{"compound": "Zr2NiPt", "space_group": "Pmc21", "method": "DFT (PBEsol)", "volume of the unit cell (8 atoms) [Å³]": 140.3, "volume per atom [Å³]": 17.54}
{"compound": "ScCuSn", "space_group": "No. 160", "method": "DFT (PBE)", "cell volume V (hexagonal axes, Z = 9) [Å³]": 534.1}
{"compound": "copper(II) sulfide", "space_group": "No. 216", "method": "HSE06 hybrid DFT", "remark": "doubtful: it relaxed to a cell whose proportions differ from the given one's by over 8%", "volume of the unit cell (8 atoms) [Å³]": 139.3}
{"compound": "SrFI", "space_group": "No. 194", "method": "DFT (PBE)", "conventional cell volume [Å³]": 162.2, "number of formula units Z": 2}